First-principles data

r²SCAN gives Zn3PtO5 (Pmma, #51) a mass per unit volume of 7.68 g/cm3, an energy relative to the most stable decomposition products of 11 meV atom⁻¹ and a cohesive energy per atom of 4.01 eV atom⁻¹.
r²SCAN gives CuHg2BS4 (I-4, #82) a mass per unit volume of 6.52 g/cm3, an energy relative to the most stable decomposition products of 34 meV atom⁻¹ and a cohesive energy per atom of 3.16 eV atom⁻¹.
r2SCAN+rVV10 predicts that MgIn4Te4 (P-3m1, #164) has a mass per unit volume of 6.30 g/cm3, an energy relative to the most stable decomposition products of 45 meV atom⁻¹, a cohesive energy per atom of 2.97 eV atom⁻¹ and a density of states at the Fermi energy of 0.38 per eV per atom.
r2SCAN+rVV10 gives La6In2NF (Fm-3m, #225) an unscreened free-carrier plasma energy ħω_p of 3.05 eV, a ħω of the lowest plasmon of 8.24 eV, a localised surface plasmon Q factor (−ε1/ε2) for 633 nm light of 0.44, an absorptance averaged over the solar spectrum in the opaque limit of 42 %, a luminous transmittance of a 10 nm thick film of 28 % and a mean interband ε″ (800–2500 nm) of 29.
rMS-RPBEl gives Hf4PbC2As (P-6m2, #187) a mean density of states in a window of roughly ±0.2 eV centred on EF of 0.271 states/eV per atom.
MACE-MPA-0 (machine-learned potential) gives Cr2Ru3Rh3Zn4 (Pmmm) a cell volume per atom of 13.6 Å3/atom.
r2SCAN+rVV10 with HSE06 band edges predicts that cubic SrS (100) deposited on cubic SiGe (110) has a VBO (film relative to the substrate) of -2.40 eV and a CBO (film relative to the substrate) of 0.00321 eV.
r2SCAN+rVV10 predicts that EuPaAs2 (R-3m, #166) has a principal EFG component Vzz at the Eu site of -2.38 ×10²¹ V/m², a quadrupole asymmetry parameter for europium of 0.00, an absolute value of the nuclear quadrupole coupling constant of europium of 51.9 MHz, a highest NQR transition frequency for Eu of 15.6 MHz, a principal EFG component Vzz at the As site of 0.96 ×10²¹ V/m² and a quadrupole asymmetry parameter for arsenic of 0.00.
r²SCAN gives MgAuGa5 (P4/mmm, #123) a bulk resistivity times mean free path along the axis where the product is largest of 9.66 ×10⁻¹⁶ Ω m².
r2SCAN+U+rVV10 shifted to the HSE06 gap predicts that V2OF7 (Cm, #8) has a direct absorption onset at α = 1 μm⁻¹ of 3.59 eV, a computed absorption onset energy minus bandgap of 0.11 eV, a direct absorption onset at α = 10 μm⁻¹ of 6.53 eV, a direct contribution to the absorption coefficient at 589 nm of 0.00 per μm and a theoretical maximum power conversion efficiency of a 0.5 μm thick solar cell from direct absorption of 0.3 %.
r²SCAN predicts that Y2Ru3Ge5 (Ibam, #72) has an elastic stiffness constant C44 of 91.6 GPa, an elastic stiffness constant C55 of 58.9 GPa and an elastic stiffness constant C66 of 72.3 GPa.
r2SCAN+rVV10 gives Bi3In3Se8 (R-3m) a ΔEf of -0.46 eV atom⁻¹.
r²SCAN predicts that Be on Ga's site next to a vacancy of Sb in zinc-blende GaSb (F-43m) has a metastable (2+/+) CTL above the VBM of 0.02 eV and a metastable (0/-) CTL above the VBM of 0.42 eV.
r2SCAN+U+rVV10 gives Mn(OH)Cl (Pnma, #62) an average net Bader charge per Mn atom of 1.52 e, an average net Bader charge per O atom of -1.34 e, an average net Bader charge per H atom of 0.59 e and an average net Bader charge per Cl atom of -0.77 e.
r2SCAN+rVV10 predicts that RbTmSnBr6 (P312, #149) has an average Bader volume per Rb atom of 29.6 Å3, an average Bader volume per Tm atom of 14.7 Å3, an average Bader volume per Sn atom of 23.5 Å3 and an average Bader volume per Br atom of 42.8 Å3.
GGA-PBEsol gives Fr2PtH2 (I4/mmm) a ⟨ε∞⟩ of 5.809 and a static refractive index n(0) averaged over directions of 2.410.
r²SCAN gives sodium in an interstitial position adjacent to zirconium at the silicon position in low quartz (SiO2) (remark: the host may rearrange around Zr_Si–Na_i(-1)) a (+/-) CTL above the VBM of 5.44 eV.
TPSSh gives Mn substituting for Tc in LiCa2TcH6 (Fm-3m) (1 in 4) a computed maximum gap around the Fermi energy of 2.697 eV and a computed highest occupied to lowest unoccupied eigenvalue gap of 2.697 eV.
r2SCAN+rVV10 shifted to the HSE06 gap gives ordered K0.8Na0.2I (R-3m, #166) a long-wavelength refractive index of 1.75, an electronic contribution to the dielectric constant of 3.06, a n at 589 nm of 1.79, a long-wavelength Δn of 0.002, a refractive-index anisotropy at 589 nm of 0.002 and an Abbe no. of 27.
r2SCAN+U predicts that DyMnO3 (Pnma, #62) has an average net Bader charge per Dy atom of 2.20 e, an average net Bader charge per Mn atom of 1.80 e and an average net Bader charge per O atom of -1.33 e.
r²SCAN predicts that LiLa(CN2)2 (P21/m, #11) (T = 600 K) has a lattice thermal conductivity (kL) of 2.1 W/(m K), an isotopically pure lattice thermal conductivity of 2.1 W/(m K), a lattice thermal conductivity at a crystallite size of 100 nm of 1.9 W/(m K), a lattice component of thermal diffusivity of 0.79 mm²/s, an isochoric heat capacity per unit volume of 2.70 MJ/(m³ K) and a heat-capacity-weighted anharmonic linewidth-to-frequency ratio in percent of 7.3.
r²SCAN predicts that TbCoGa5 (P4/mmm, #123) has a mass per unit volume of 7.94 g/cm3, an energy relative to the most stable decomposition products of -2 meV atom⁻¹ and a density of states at the Fermi energy of 0.26 per eV per atom.
r2SCAN+rVV10 gives P2Se (P21/m, #11) (T = 600 K) a lattice thermal conductivity along the a axis of 2.3 W/(m K), a b-direction phonon thermal conductivity kph of 10 W/(m K) and a κL,c of 0.90 W/(m K).
r2SCAN+U shifted to the HSE06 gap gives Mg4Mo2O9 (C2/c) a refractive index at 589 nm for light polarized along b of 2.14, a refractive index for 589 nm light polarised at an angle of 28° to the a-axis of 2.25 and a principal index of refraction at λ = 589 nm with vibration direction 29° from c of 2.46.